Calculated properties

| Compound | Space group | Functional | Result |
|---|---|---|---|
| Y3AgAl8 | R3m | r2SCAN | d_NN(Al–Al) 2.73 Å; minimum Ag–Al interatomic distance 2.91 Å; minimum Y–Al interatomic distance 3.14 Å |
| YRhIn5 | P4/mmm | r2SCAN | minimum Rh–In interatomic distance 2.75 Å; d_NN(In–In) 2.95 Å; minimum Y–In interatomic distance 3.23 Å |
| Ti2VB6 | P6/mmm | r2SCAN | d_NN(B–B) 1.73 Å; minimum V–B interatomic distance 2.34 Å; minimum Ti–B interatomic distance 2.35 Å |
| Ca2MnCu3Ge4 | P-4m2 | r2SCAN | minimum Cu–Ge interatomic distance 2.41 Å; minimum Mn–Ge interatomic distance 2.50 Å; minimum Ca–Cu interatomic distance 3.14 Å |
| Cs2ScV3F12 | R-3m | r2SCAN+U | minimum V–F interatomic distance 2.00 Å; minimum Sc–F interatomic distance 2.01 Å; minimum Cs–F interatomic distance 3.20 Å |
| La2Ni3Sb4 | P-4m2 | r2SCAN | minimum Ni–Sb interatomic distance 2.47 Å; minimum La–Ni interatomic distance 3.37 Å |
| Sc2ZnAl9 | P4/mmm | r2SCAN | d_NN(Al–Al) 2.83 Å; minimum Zn–Al interatomic distance 2.83 Å; minimum Sc–Al interatomic distance 2.86 Å |
| Nb9WO25 | P4/n | r2SCAN+U | minimum W–O interatomic distance 1.78 Å; minimum Nb–O interatomic distance 1.81 Å |
| Ti6CoP2 | P-62m | r2SCAN | minimum Ti–Co interatomic distance 2.38 Å; minimum Ti–P interatomic distance 2.59 Å |
| Cs3RbMn2Cl9 | P-3m1 | r2SCAN+U+rVV10 | minimum Mn–Cl interatomic distance 2.39 Å; minimum Rb–Cl interatomic distance 3.07 Å; minimum Cs–Cl interatomic distance 3.58 Å |
| Ca3Au4Ga4 | Immm | r2SCAN | minimum Au–Ga interatomic distance 2.61 Å; minimum Ca–Au interatomic distance 3.05 Å; minimum Ca–Ga interatomic distance 3.14 Å |
| C14H15N3O4 | P-1 | r2SCAN+rVV10 | minimum H–O interatomic distance 0.98 Å; minimum H–N interatomic distance 1.03 Å; minimum C–H interatomic distance 1.08 Å; minimum C–O interatomic distance 1.24 Å; minimum C–N interatomic distance 1.30 Å; d_NN(C–C) 1.37 Å |
| GdScH2Br4 | P-6m2 | r2SCAN+rVV10 | minimum Gd–H interatomic distance 2.15 Å; minimum Sc–H interatomic distance 2.15 Å; minimum Sc–Br interatomic distance 2.81 Å; minimum Gd–Br interatomic distance 2.91 Å |
| Th3Co3Sb4 | I-43d | r2SCAN | minimum Co–Sb interatomic distance 2.67 Å; minimum Th–Co interatomic distance 2.95 Å |
| V2Fe2Au | P4/mbm | r2SCAN | minimum V–Fe interatomic distance 2.46 Å; minimum Fe–Au interatomic distance 2.72 Å |
| Sc3Fe8Al | R3m | r2SCAN | d_NN(Fe–Fe) 2.41 Å; minimum Fe–Al interatomic distance 2.84 Å; minimum Sc–Fe interatomic distance 2.84 Å |
| Cu12ZnGa3 | P4/mmm | r2SCAN | d_NN(Cu–Cu) 2.56 Å; minimum Cu–Zn interatomic distance 2.56 Å; minimum Cu–Ga interatomic distance 2.57 Å |
| MgZnS2 | R3m | r2SCAN | minimum Zn–S interatomic distance 2.33 Å; minimum Mg–S interatomic distance 2.41 Å |
| Sc2MgZn | P4/mmm | r2SCAN | minimum Sc–Zn interatomic distance 2.88 Å; minimum Sc–Mg interatomic distance 3.15 Å |
| SrCaZnP2 | Cmc2_1 | r2SCAN | minimum Zn–P interatomic distance 2.45 Å; minimum Ca–P interatomic distance 2.82 Å; minimum Sr–P interatomic distance 3.05 Å |
| Na3U4O12 | R-3 | r2SCAN+U | minimum U–O interatomic distance 2.08 Å; minimum Na–O interatomic distance 2.38 Å |
| TlAgSnF6 | P312 | r2SCAN | minimum Sn–F interatomic distance 1.98 Å; minimum Ag–F interatomic distance 2.46 Å; minimum Tl–F interatomic distance 2.78 Å |
| Mo2CoPt | Pmm2 | r2SCAN | minimum Mo–Co interatomic distance 2.67 Å; minimum Mo–Pt interatomic distance 2.70 Å |
| C2H14N2O16P4Sc2 | P2/c | r2SCAN+rVV10 | minimum H–O interatomic distance 0.98 Å; minimum N–H interatomic distance 1.03 Å; minimum H–C interatomic distance 1.09 Å; minimum P–O interatomic distance 1.51 Å; minimum Sc–O interatomic distance 2.06 Å |